DFT results

Ir (001) coating on MgTiO₃ (101̄4) | r²SCAN+rVV10 (remark: this method failed a lab check: a work of adhesion's change between two substrates) | separation work 1.35 J/m² | interfacial work of adhesion (bounded above by 2γ of the metal) 1.35 J/m² | θ_c 128 °
NaPuMo2O8 (I-4) | HSE06 hybrid DFT | theoretical lowest direct bandgap 2.47 eV
tetragonal Ir-Pd-Pt compound IrPdPt₆ (P4/mmm) | r2SCAN meta-GGA | magnetic moment per atom 0.29 Bohr magnetons per atom
Ba8Sr3CaW4O24 (P-1) | r2SCAN meta-GGA | average Bader charge of Ba 1.60 e | average Bader charge of Sr 1.59 e | average Bader charge of Ca 1.58 e | average Bader charge of W 3.14 e | average Bader charge of O -1.32 e
triclinic C₈H₁₂ClNO₆ (P1̄) | r²SCAN+rVV10 shifted to the HSE06 gap | refractive index n at 39° from [010] (λ = 589 nm) 1.57 | RI at 589 nm (vibration direction 24° from a) 1.79 | refractive index at 589 nm at 19° to the c axis 1.84
orthorhombic silver metagermanate (P2₁2₁2₁) | DFT (PBEsol) | magnetic moment per atom 0.00 Bohr magnetons per atom
monoclinic LiGaBr₃ (lithium gallium bromide) (P2₁/m) | r²SCAN+rVV10 | rms displacement u_rms of Li along [100] at T = 298 K 0.215 angstrom | rms vibrational amplitude of Li in the b direction at 298 K 0.216 angstrom | u_rms,∥c(Li, 298 K) 0.218 angstrom | rms displacement u_rms of Ga along [100] at T = 298 K 0.139 angstrom | rms vibrational amplitude of Ga in the b direction at 298 K 0.137 angstrom | u_rms,∥c(Ga, 298 K) 0.127 angstrom
Na4Sc3PuS8 (R-3m) | r2SCAN meta-GGA | electron effective mass 4.90 m₀
rhombohedral RBBF (R3̄c), conduction-band electrons | HSE06 + spin-orbit coupling | maximum PF/τ at 300 K 3.1 ×10¹⁰ W/(m K² s) | maximum PF/τ at 600 K 9.5 ×10¹⁰ W/(m K² s) | maximum PF/τ at 900 K 17 ×10¹⁰ W/(m K² s)
ScWN3 (R3c) | RPA@r²SCAN | E_form -0.93 eV/atom
hexagonal Sc₃Ru₃AlGe₂ (scandium ruthenium aluminum germanide) (P6̄2m) | r2SCAN meta-GGA | average Bader charge of Sc 1.58 e | average Bader charge of Ru -1.46 e | average Bader charge of Al 1.69 e | average Bader charge of Ge -1.02 e
Cu2InAlSe4 (I-4), holes | HSE06 + spin-orbit coupling | thermopower at 900 K for a doping level of 1e+18 cm⁻³ 729 μV/K | thermopower at 900 K for a doping level of 1e+19 cm⁻³ 531 μV/K | thermopower at 900 K for a doping level of 1e+20 cm⁻³ 336 μV/K | thermopower at 900 K for a doping level of 1e+21 cm⁻³ 162 μV/K